Cs5AgO2Te in P4/mmm, no. 123 by MACE-MPA-0 (machine-learned potential) => unit cell volume 361.5 Å³, number of atoms in the cell 9
Ti4CrMoNi2 in P4/mmm, no. 123 by MS-B86bl (remark: doubtful: the cells may be in different spin or electronic states, so their differences needn't come from the stated change) => unit cell volume 113.0 Å³, number of formula units Z 1
Sc2Ni4AlSi3 in P-4m2 by DFT-r2SCAN => unit cell volume 139.2 Å³, number of atoms in the cell 10, volume per atom 13.92 Å³
SO3 in P21/c by r²SCAN+rVV10 => unit cell volume 203.2 Å³, number of formula units Z 4
LaAuO3 in R-3c by DFT-PBEsol => unit cell volume (hexagonal axes, Z = 6) 408.8 Å³, volume per atom 13.63 Å³
fluorite-type PtSn2 in Fm-3m, no. 225 by DFT-PBE => unit cell volume 280.5 Å³, number of atoms in the cell 12
Zr2VCN2 in P3m1, no. 156 by r²SCAN+rVV10 => unit cell volume 66.65 Å³, number of formula units Z 1
rock-salt BaS by PET-MAD-S 1.6 (machine-learned potential) => unit cell volume 264.6 Å³, number of atoms in the cell 8, volume per atom 33.07 Å³
CrRh6Pt in P4/mmm, no. 123 by DFT-r2SCAN => unit cell volume (8 atoms) 110.6 Å³
1T-SnSe2 in P-3m1 by r²SCAN+rVV10 => unit cell volume 78.99 Å³, number of atoms in the cell 3
CaPt3Cu2 in P6/mmm, no. 191 by DFT-r2SCAN => unit cell volume (Z = 1) 101.4 Å³, volume per atom 16.90 Å³
NaScSn in Pnma, no. 62 by DFT-r2SCAN => unit cell volume (12 atoms) 331.6 Å³, volume per atom 27.63 Å³
sphalerite (ZnS) by DFT-PBEsol => unit cell volume (Z = 4) 153.7 Å³
Sc2TiN in Immm by PET-OMAD-S (machine-learned potential) => unit cell volume (Z = 2) 131.5 Å³, volume per atom 16.44 Å³
Os2Si3 in Pbcn, no. 60 by DFT-r2SCAN => unit cell volume (40 atoms) 561.2 Å³
Zn4Te2SeS in P-42m, no. 111 by PBEsol+D3(BJ) => unit cell volume 193.4 Å³, number of formula units Z 1, volume per atom 24.17 Å³